Calculated properties

| Compound | Space group | System | Functional | Remark | Result |
|---|---|---|---|---|---|
| PdHf$_{4}$C$_{2}$ | Cmcm | - | r2SCAN | - | electrons per atom (filled shells, Hf 5d) 2.9; band centre from the Fermi level (filled shells, Hf 5d) -2.62 eV; electrons per atom (filled shells, Pd 4d) 9.1; band centre from the Fermi level (filled shells, Pd 4d) -4.11 eV; electrons per atom (filled shells, C 2p) 3.4; band centre from the Fermi level (filled shells, C 2p) -3.19 eV |
| Au$_{2}$Mg$_{5}$Ba | Immm | (103) surface | r2SCAN | - | surface energy 0.65 J/m² |
| ZnCuPd$_{2}$ | P4mm | - | r2SCAN+rVV10 | doubtful: it relaxed to a cell whose proportions differ from the given one's by over 8% | lowest optical phonon at the zone centre (negative if imaginary) 128.6 cm⁻¹ |
| SnGa$_{3}$Co$_{4}$ | P4/mmm | -1.5% [100] uniaxial strain | MS2 | - | density of states within about 0.2 eV of the Fermi level 0.428 states/eV per atom |
| Al$_{4}$Mo$_{2}$Zr | I4/mmm | - | r2SCAN | - | bulk modulus 158 GPa |
| RhYSr$_{2}$O$_{6}$ | P2$_{1}$/c | - | r2SCAN | - | log moment slope with log volume 0.08; hydrostatic bulk modulus 148 GPa |
| SrP(10$\bar{1}$0) covered by sodium bromide (100) | - | - | r2SCAN+rVV10 | - | work of separation 0.599 J/m²; shortest distance across 2.74 Å; interface dipole -0.426 eV |
| zinc selenide (110) contacted by actinium dihydride (110) | - | - | r2SCAN+rVV10 with HSE06 band edges | this method failed a lab check: a barrier's change between two metals on one substrate | electron barrier -0.06 eV; hole barrier 2.40 eV |
| Ca2MgGaN | P4/mmm | - | r2SCAN | - | colour CIELAB (L*) 62; colour CIELAB (a*) 10; colour CIELAB (b*) -7; colour CIELAB (C*) 12 |
| AgSrGe$_{2}$ | Cmcm | (111) surface | r2SCAN | - | work function 3.34 eV |
| MgSi$_{8}$C$_{8}$ | R$\bar{3}$m | - | r2SCAN | - | bulk modulus 205 GPa |
| IrY$_{14}$Li$_{2}$O$_{14}$I$_{18}$Cl | P$\bar{1}$ | Y-site Ca | r2SCAN, against HSE06's band edges | - | defect's acceptor level, above the valence-band top 0.50 eV; defect's deepest level, from the nearer band edge 0.50 eV; peak energy of the acceptor's emission 1.31 eV; defect's classical barrier to capture 1.24 eV |
| Mg$_{12}$Sc$_{3}$Si | P2$_{1}$/m | - | r2SCAN | - | density 2.08 g/cm³; energy above competing phases 52 meV/atom; cohesive energy 2.42 eV/atom; states at Fermi level 0.54 per eV per atom |
| GaFe$_{3}$Ge$_{2}$ | P6/mmm | (20$\bar{2}$1) surface | r2SCAN | - | surface energy 1.58 J/m² |
| trigonal silica(01$\bar{1}$1) covered by Ca$_{3}$BiN(110) | - | - | r2SCAN+rVV10 | - | work of separation 1.18 J/m²; shortest distance across 2.21 Å; interface dipole -2.00 eV |
| Sr$_{6}$CaHfB$_{6}$O$_{18}$ | R$\bar{3}$ | vacant B site | r2SCAN with HSE06 band edges | further charges may be stable | zero phonon line (electron capture at charge -1) 3.33 eV; classical barrier to nonradiative capture (electron capture at charge -1) 0.01 eV |
| Sn$_{2}$Pd$_{4}$Mg | R$\bar{3}$m | - | r2SCAN | - | volume 17.9 Å³ per atom |
| Al3O3(PO4) | R3m | electrons | r2SCAN + SOC | - | highest power factor over relaxation time (300 K) 2.8 ×10¹⁰ W/(m K² s); highest power factor over relaxation time (600 K) 7.7 ×10¹⁰ W/(m K² s); highest power factor over relaxation time (900 K) 14 ×10¹⁰ W/(m K² s) |
| Sn$_{2}$AuBa | Cmcm | - | r2SCAN | - | permittivity at 633 nm (ε1) 1.8; permittivity at 633 nm (ε2) 15 |
| SiTe2 | Ibam | (110) surface, ending in Te over Te and 2 Si | r2SCAN+rVV10 | - | surface energy 0.14 J/m² |
| PbFe$_{2}$Ba$_{3}$O$_{9}$ | P$\bar{3}$m1 | - | r2SCAN-L | not the ground state | density of states within about 0.4 eV of the Fermi level 0.213 states/eV per atom; spin polarisation near the Fermi level -2.14 %; largest spin moment on one atom 3.015 μB |
| Cu2MgSiSe2S2 | Fmm2 | - | HSE06 | - | theoretical least direct gap 2.42 eV; theoretical band gap with spin-orbit coupling 2.41 eV |
| Ni$_{2}$YB$_{2}$C | I4/mmm | - | rVV10 | - | formation energy -0.49 eV per atom |
| C$_{10}$H$_{14}$O$_{4}$Pt | P$\bar{1}$ | under 2 GPa | rev-vdW-DF2 | - | electron effective mass 2.41 electron masses |